According to r²SCAN, Ta5Pd2 in I4/mmm has an Im ε_inter at ħω = 0.5 eV of 80, an Im ε_inter at ħω = 0.75 eV of 44, an Im ε_inter at ħω = 1 eV of 45, an Im ε_inter at ħω = 1.25 eV of 31, an Im ε_inter at ħω = 1.5 eV of 22 and an Im ε_inter at ħω = 2 eV of 18.
At the r²SCAN level, ScW2Mo8 in C2/m shows an Im ε_inter at ħω = 0.5 eV of 97, an Im ε_inter at ħω = 0.75 eV of 56, an Im ε_inter at ħω = 1 eV of 46, an Im ε_inter at ħω = 1.25 eV of 44, an Im ε_inter at ħω = 1.5 eV of 38 and an Im ε_inter at ħω = 2 eV of 30.
According to r²SCAN, tetragonal TiRhPtSn in I-4m2 has an Im ε_inter at ħω = 3 eV of 21 and an Im ε_inter at ħω = 5 eV of 7.4.
According to r²SCAN, cubic Zr4MoNi in F-43m has an Im ε_inter at ħω = 3 eV of 18 and an Im ε_inter at ħω = 5 eV of 11.
At the r²SCAN level, orthorhombic Ca4PdGe3 in Pmm2 shows an Im ε_inter at ħω = 0.5 eV of 14, an Im ε_inter at ħω = 0.75 eV of 18, an Im ε_inter at ħω = 1 eV of 14, an Im ε_inter at ħω = 1.25 eV of 13, an Im ε_inter at ħω = 1.5 eV of 9.4 and an Im ε_inter at ħω = 2 eV of 13.
At the r²SCAN level, monoclinic Y6P2TeS3 in C2/m shows an Im ε_inter at ħω = 0.5 eV of 67, an Im ε_inter at ħω = 0.75 eV of 32, an Im ε_inter at ħω = 1 eV of 12, an Im ε_inter at ħω = 1.25 eV of 5.9, an Im ε_inter at ħω = 1.5 eV of 4.5 and an Im ε_inter at ħω = 2 eV of 2.7.
According to r²SCAN, cubic AgIr5S8 in F-43m has an Im ε_inter at ħω = 0.5 eV of 14, an Im ε_inter at ħω = 0.75 eV of 36, an Im ε_inter at ħω = 1 eV of 22, an Im ε_inter at ħω = 1.25 eV of 11, an Im ε_inter at ħω = 1.5 eV of 6.6 and an Im ε_inter at ħω = 2 eV of 9.5.
At the r²SCAN level, monoclinic Cu6ZnGa2 in C2/m shows an Im ε_inter at ħω = 3 eV of 10 and an Im ε_inter at ħω = 5 eV of 7.1.
According to r²SCAN, tetragonal CrNi2Rh in P4/mmm has an Im ε_inter at ħω = 0.5 eV of 77, an Im ε_inter at ħω = 0.75 eV of 45, an Im ε_inter at ħω = 1 eV of 39, an Im ε_inter at ħω = 1.25 eV of 37, an Im ε_inter at ħω = 1.5 eV of 36 and an Im ε_inter at ħω = 2 eV of 46.
According to r²SCAN, monoclinic Ca2Rh2Al3 in C2/m has an Im ε_inter at ħω = 0.5 eV of 59, an Im ε_inter at ħω = 0.75 eV of 39, an Im ε_inter at ħω = 1 eV of 34, an Im ε_inter at ħω = 1.25 eV of 24, an Im ε_inter at ħω = 1.5 eV of 18 and an Im ε_inter at ħω = 2 eV of 9.1.
According to r²SCAN, orthorhombic NaPd4As3 in Imm2 has an Im ε_inter at ħω = 0.5 eV of 61, an Im ε_inter at ħω = 0.75 eV of 44, an Im ε_inter at ħω = 1 eV of 37, an Im ε_inter at ħω = 1.25 eV of 23, an Im ε_inter at ħω = 1.5 eV of 21 and an Im ε_inter at ħω = 2 eV of 18.
According to r²SCAN, orthorhombic Ni6GaB2 in Immm has an Im ε_inter at ħω = 3 eV of 9.4 and an Im ε_inter at ħω = 5 eV of 7.5.
At the r²SCAN level, cubic Mn in P4132 shows an Im ε_inter at ħω = 0.5 eV of 61, an Im ε_inter at ħω = 0.75 eV of 49, an Im ε_inter at ħω = 1 eV of 40, an Im ε_inter at ħω = 1.25 eV of 33, an Im ε_inter at ħω = 1.5 eV of 29 and an Im ε_inter at ħω = 2 eV of 23.
At the r²SCAN level, hexagonal Y2Rh3Zn in P63/mmc shows an Im ε_inter at ħω = 0.5 eV of 65, an Im ε_inter at ħω = 0.75 eV of 43, an Im ε_inter at ħω = 1 eV of 40, an Im ε_inter at ħω = 1.25 eV of 38, an Im ε_inter at ħω = 1.5 eV of 32 and an Im ε_inter at ħω = 2 eV of 22.
At the r2SCAN+rVV10 level, tetragonal ZrTe4 in P4/mcc shows an Im ε_inter at ħω = 3 eV of 14 and an Im ε_inter at ħω = 5 eV of 7.4.
According to r²SCAN, orthorhombic Ba2Ni2Zn in Immm has an Im ε_inter at ħω = 3 eV of 11 and an Im ε_inter at ħω = 5 eV of 3.9.